Calculated properties

BiInTe2 (R3m), interstitial Bi; r²SCAN+rVV10 with HSE06 band edges (remark: further charges may be stable; The perfect crystal gains by a distortion that a defect or a carrier set off in another calculation, so it is probably unstable at 0 K, and these numbers are for the undistorted form); trap level Et − Ev (+1/0) 0.15 eV; trap depth Ec − Et (+1/0) 0.00 eV
AgAlGeO4 (I-4); DFT-r2SCAN; energy separation between the two highest valence bands 0.60 eV
B2 RhIn, substitutional cadmium impurity at the indium site (CdIn), 1 out of 16; PBEsol+DMFT; max. long-lived d moment (PM state) 0.068 Bohr magnetons; largest instantaneous d-shell magnetic moment 1.143 Bohr magnetons
As5 La8 P1 (I-4, tetragonal); r²SCAN+rVV10; volume 27.3 Å³/atom
amorphous Si57Mg43 oxide; r²SCAN+rVV10 (remark: a learned potential made the glass); electronic dielectric constant 2.50; static relative permittivity 6.72
Cd1 Hg1 S2 (Pmn21, orthorhombic); DFT-HSE06; theoretical lowest direct bandgap 1.24 eV; theoretical electronic band gap Eg with SOC included 1.23 eV; theoretical smallest direct gap including spin–orbit coupling (SOC) 1.23 eV
K2PuSbS4 (P2/m); r²SCAN+rVV10; maximum integrated spin magnetization within an atomic sphere 4.73 Bohr magnetons
Cs1 F5 K1 Mo1 O1 (Imm2, orthorhombic), (010) in-plane biaxial strain of +1%; DFT-r2SCAN; volume 19.6 Å³/atom
wurtzite AlN, complex formed by a substitutional lithium impurity at the aluminum site and a substitutional carbon impurity at the nitrogen site (LiAl–CN); PBE0 (remark: C_N–Li_Al(+4) can rearrange into a lower defect; C_N–Li_Al(+4) may not be converged; C_N–Li_Al can rearrange into a lower defect); pair binding energy (positive means attraction) for C_N (q = +3) + Li_Al (q = +1) → (C_N–Li_Al) (q = +4) 5.90 eV
B2 C2 Mg1 (Cmce, orthorhombic); GW (G0W0@r²SCAN); theoretical lowest direct bandgap 2.07 eV; Z_VBM 0.77; spectral weight of the quasiparticle peak at the CBM 0.79
InGaP2(001) [P-4m2] [zincblende (100)]/Cu2WS4(001) [I-42m]; r²SCAN+rVV10; ideal work of separation 0.48 J/m²; shortest interatomic distance across the interface 2.82 Å; potential step due to the interface dipole -0.01 eV
Al2 B6 N5 P3 (P3m1, trigonal); DFT-PBEsol; volume 9.2 Å³/atom
Zr4Rh (Cc); DFT-r2SCAN; absorption cross section per unit volume of a small sphere in water from 400 to 700 nm 14 μm²/μm³; absorption cross section per unit volume of a small sphere in water from 700 to 1350 nm 3.7 μm²/μm³
Cd1 Mg1 S2 (I-42d, tetragonal); r²SCAN+rVV10; volume 23.7 Å³/atom
InVO4-V, holes; HSE06 + spin-orbit coupling; Seebeck coefficient at 600 K and a carrier concentration of 1e+18 cm⁻³ 728 μV/K; Seebeck coefficient at 600 K and a carrier concentration of 1e+19 cm⁻³ 530 μV/K; Seebeck coefficient at 600 K and a carrier concentration of 1e+20 cm⁻³ 335 μV/K; Seebeck coefficient at 600 K and a carrier concentration of 1e+21 cm⁻³ 156 μV/K
Cr1 Fe1 Mo2 Ta2 (C2/m, monoclinic); MS1; net magnetization 0.52 Bohr magnetons per atom